Simulation summary

Compound  Space group  Functional  Volume of the conventional unit cell [Å³]  Number of atoms in the cell
Sr4Ca2SnGeTe8  C2/m  PET-OMat-S (machine-learned potential)  1116  32